{"compound": "CsPO3", "space_group": "Pnma, #62", "method": "r2SCAN+rVV10", "cell volume V (20 atoms) [Å³]": 379.8}
{"compound": "LaInBi", "space_group": "I4_1md, #109", "method": "GGA-PBE", "cell volume V [Å³]": 399.9, "number of formula units Z": 4, "volume per atom [Å³]": 33.32}
{"compound": "SrCuAu4Zn2", "space_group": "R-3m, #166", "method": "r²SCAN", "cell volume V (hexagonal axes, Z = 3) [Å³]": 460.8, "volume per atom [Å³]": 19.20}
{"compound": "ordered Mg0.5Zn0.5O", "space_group": "C2/m, #12", "method": "LDA", "cell volume V (16 atoms) [Å³]": 147.8, "volume per atom [Å³]": 9.238}
{"compound": "NiAu", "space_group": "P4/nmm, #129", "method": "r²SCAN", "cell volume V (4 atoms) [Å³]": 56.36}
{"compound": "CaCoGa3", "space_group": "I4mm, #107", "method": "r²SCAN", "cell volume V (Z = 2) [Å³]": 180.4}
{"compound": "Zr2Ti4C3Sb3", "space_group": "C2/c, #15", "method": "r²SCAN", "cell volume V (48 atoms) [Å³]": 767.0}
{"compound": "ScZr4TiGe4", "space_group": "P4/m, #83", "method": "HISS+SOC", "cell volume V [Å³]": 187.2, "number of formula units Z": 1}